hybrid DFT (HSE06) gives YTi2O5 (No. 31) a phonon MFP at 50% of cumulative κL at 300 K from the HSE06 Boltzmann transport equation of 12.9 nm and a four-phonon scattering fraction for heat-carrying phonons at 300 K (BTE, HSE06) of 5.1 %.